First-principles data

| Formula | Symmetry | Case | Theory | Remark | Result | observed |
|---|---|---|---|---|---|---|
| InGaSb2 | No. 122 | - | r²SCAN+rVV10 | - | isochoric heat capacity (50 K) 41.2 J/(mol K); isochoric heat capacity (100 K) 72.4 J/(mol K); isochoric heat capacity (200 K) 91.2 J/(mol K); isochoric heat capacity (298 K) 95.6 J/(mol K); isochoric heat capacity (600 K) 98.8 J/(mol K); isochoric heat capacity (1000 K) 99.6 J/(mol K) | - |
| Sc3Co3Zn8 | No. 71 | - | DFT (r2SCAN) | - | energy above hull 44 meV/atom; cohesive energy 2.97 eV/atom; states at Fermi level 0.50 per eV per atom; unenhanced Sommerfeld coefficient 16.4 mJ/(mol K²); density 6.52 g/cm³ | - |
| La6VN | P21/m | - | PET-OMat, harmonic, on a structure that the potential relaxed and DFT didn't | - | ratio of the lowest phonon gap's upper edge to its lower (1 if there is no gap) by a learned potential 1.02; zero-point energy by a learned potential 26.3 meV per atom; vibrational entropy at 298 K by a learned potential 368.0 J/(mol K) | - |
| FeMn5 | P4/mmm | on the lattice of FeNi5 | PBEsol+DMFT | - | electronic heat capacity coefficient γ 44.430 mJ/(mol K²) | - |
| CrRu2Zn2 | No. 139 | - | PBEsol+DMFT | - | electronic heat capacity coefficient γ 12.290 mJ/(mol K²) | - |
| Ba4Ga6O12S | No. 217 | - | DFT (r2SCAN) | - | isochoric heat capacity (50 K) 126 J/(mol K); isochoric heat capacity (100 K) 251 J/(mol K); isochoric heat capacity (200 K) 389 J/(mol K); isochoric heat capacity (298 K) 458 J/(mol K); isochoric heat capacity (600 K) 536 J/(mol K); isochoric heat capacity (1000 K) 559 J/(mol K) | - |
| antiperovskite Mn3RhN | Pm-3m | - | DFT (r2SCAN) | - | energy above hull 0.0 meV/atom; cohesive energy 4.50 eV/atom; states at Fermi level 0.39 per eV per atom; unenhanced Sommerfeld coefficient 4.65 mJ/(mol K²); density 7.73 g/cm³ | - |
| Ca2NiPt4Sb3 | P-4m2 | - | DFT (r2SCAN) | - | energy above hull 98 meV/atom; cohesive energy 4.61 eV/atom; states at Fermi level 0.48 per eV per atom; unenhanced Sommerfeld coefficient 11.3 mJ/(mol K²); density 10.1 g/cm³; formation energy with spin-orbit coupling -0.666 eV/atom | - |
| amorphous Ge16As11Se73 | - | - | r²SCAN+rVV10 | a learned potential made the glass | vibrational entropy at 300 K 4.97 k_B per atom; zero-point energy 27.2 meV/atom | - |
| Ta2Cr | No. 139 | (001) slab, 19.3 Å film | PBEsol+DMFT | - | electronic heat capacity coefficient γ 8.022 mJ/(mol K²) | - |
| ZnSe (zinc selenide) | - | - | r²SCAN, harmonic, at constant volume | - | harmonic heat capacity at 298 K by r2SCAN 47.2 J/(mol K) | heat capacity 49 J/(mol K) (300 K) |
| BaLaNi2As2 | No. 164 | (11-20) slab, 4.1 Å film | PBEsol+DMFT | - | electronic heat capacity coefficient γ 29.778 mJ/(mol K²) | - |